Calculated properties

Within r2SCAN, monoclinic LiSr2SiO4F (No. 11) is found to have a hole effective mass along b of 1.1 m_0, a mh* along [101] of 3.1 m_0 and a hole effective mass along a direction 3° from [10−1] of 44 m_0.
monoclinic C2H8CuMoN2O4 (No. 14) was studied in r2SCAN+rVV10, where its hole effective mass along b equals 24 m_0 and its hole effective mass mh* at 6° from [100] equals 35 m_0.
Within r2SCAN+rVV10, triclinic BaYMnSe4 (No. 2) is found to have an effective hole mass parallel to a of 0.21 m_0, a hole effective mass along a direction 21° from [011] of 6.2 m_0 and a hole effective mass along a direction 8° from [01−1] of 12 m_0.
Within r2SCAN+U, monoclinic KCr3O5 (No. 12) is found to have a hole effective mass along b of 3.2 m_0, a hole eff. mass (11° from ab-plane normal) of 4.3 m_0 and a hole effective mass mh* at 11° from [100] of 22 m_0.
Within r2SCAN+rVV10, rhombohedral Ca3BiP (No. 167) is found to have a m* of holes parallel to the (001) plane of 0.70 m_0 and a hole effective mass along the c axis of 0.12 m_0.
trigonal AgAs2Br (No. 156) was studied in r2SCAN+rVV10, where its m* of holes parallel to the (001) plane equals 0.88 m_0 and its hole effective mass along the c axis equals 0.29 m_0.
Within r2SCAN, triclinic CuTiF6 (No. 2) is found to have a hole effective mass at 28° from the normal to the bc plane of 9.6 m_0 and a hole effective mass at 8° from the c axis of 22 m_0.
Within r2SCAN+rVV10, monoclinic C10H12Br4O (No. 4) is found to have a hole effective mass along b of 3.5 m_0, a hole eff. mass (2° from ab-plane normal) of 12 m_0 and a hole effective mass mh* at 2° from [100] of 15 m_0.
trigonal TbDyO2Se (No. 156) was studied in r2SCAN, where its m* of holes parallel to the (001) plane equals 0.54 m_0 and its hole effective mass along the c axis equals 4.1 m_0.
RbPdF5 (Imma) was studied in r2SCAN, where its hole effective mass along b equals 3.2 m_0 and its hole effective mass along the c axis equals 3.2 m_0.
Within r2SCAN, La2MgTiO6 (P21/c) is found to have a hole effective mass along b of 1.2 m_0, a hole eff. mass (3° from ab-plane normal) of 2.9 m_0 and a hole effective mass mh* at 3° from [100] of 8.0 m_0.
tetragonal SrMg3SiN4 (No. 88) was studied in r2SCAN, where its m* of holes parallel to the (001) plane equals 2.9 m_0 and its hole effective mass along the c axis equals 2.0 m_0.